Computed values

| crystal | symmetry | theory | result |
|---|---|---|---|
| Cu2CdSiSeS3 | #8 | r²SCAN | centre of gravity of the occupied Se 4p states with respect to the top of the valence band -3.52 eV; S 3p orbital occupancy per atom 4.9; centre of gravity of the occupied S 3p states with respect to the top of the valence band -4.16 eV |
| TlCaCuCl4 | #11 | r2SCAN+rVV10 | centre of gravity of the occupied Cl 3p states with respect to the top of the valence band -3.72 eV |
| Tl2Cu2SnS4 | #72 | r²SCAN | centre of gravity of the occupied Sn 5s states with respect to the top of the valence band -9.10 eV; Sn 5p orbital occupancy per atom 2.0; S 3p orbital occupancy per atom 4.7; centre of gravity of the occupied S 3p states with respect to the top of the valence band -3.44 eV |
| Cs3Pb2CuCl9 | C2/m | r2SCAN+U+rVV10 | centre of gravity of the occupied Cu 3d states with respect to the top of the valence band -3.73 eV; Cl 3p orbital occupancy per atom 5.6; centre of gravity of the occupied Cl 3p states with respect to the top of the valence band -2.28 eV |
| BaAu2GeTe2S2 | #5 | r2SCAN+rVV10 | centre of gravity of the occupied S 3p states with respect to the top of the valence band -3.33 eV |
| Na2PbHgCl6 | #146 | r2SCAN+rVV10 | centre of gravity of the occupied Cl 3p states with respect to the top of the valence band -1.81 eV |
| ScTeI | #59 | r2SCAN+rVV10 | centre of gravity of the occupied I 5p states with respect to the top of the valence band -2.62 eV |
| KTiPSe5 | #12 | r2SCAN+rVV10 | centre of gravity of the occupied Se 4p states with respect to the top of the valence band -2.10 eV |
| Cs4Zr6BBr17 | #113 | r2SCAN+rVV10 | centre of gravity of the occupied Br 4p states with respect to the top of the valence band -3.61 eV |
| Rb3TlI4 | I4/mmm | r2SCAN+rVV10 | centre of gravity of the occupied I 5p states with respect to the top of the valence band -1.12 eV |
| Rb2KPaS4 | #10 | r2SCAN+rVV10 | centre of gravity of the occupied Pa 5f states with respect to the top of the valence band -0.98 eV; S 3p orbital occupancy per atom 4.8; centre of gravity of the occupied S 3p states with respect to the top of the valence band -1.38 eV |
| RbVP2S7 | #5 | r2SCAN+rVV10 | centre of gravity of the occupied S 3p states with respect to the top of the valence band -3.09 eV |
| CaMnSnBr6 | P-31c | r2SCAN+U+rVV10 | centre of gravity of the occupied Br 4p states with respect to the top of the valence band -2.21 eV |
| Sb4Se3SI4 | #6 | r2SCAN+rVV10 | centre of gravity of the occupied S 3p states with respect to the top of the valence band -2.67 eV; I 5p orbital occupancy per atom 5.3; centre of gravity of the occupied I 5p states with respect to the top of the valence band -1.66 eV |
| Tl2CuCdCl6 | #87 | r2SCAN+U+rVV10 | centre of gravity of the occupied Cd 4d states with respect to the top of the valence band -7.06 eV; Cl 3p orbital occupancy per atom 5.5; centre of gravity of the occupied Cl 3p states with respect to the top of the valence band -1.78 eV |
| KNaIn2Br4 | #10 | r2SCAN+rVV10 | centre of gravity of the occupied Br 4p states with respect to the top of the valence band -2.39 eV |